First-principles data

* Lu<sub>2</sub>Ni<sub>4</sub>InSi<sub>3</sub> (lutetium nickel indium silicide) (space group No. 115): TASK (remark: doubtful) k (589 nm) 2.408
* RbBrI<sub>6</sub> (space group No. 12), using the CsBrI<sub>6</sub> cell parameters: DD-RSH-CAM (remark: doubtful) k (589 nm) 0.000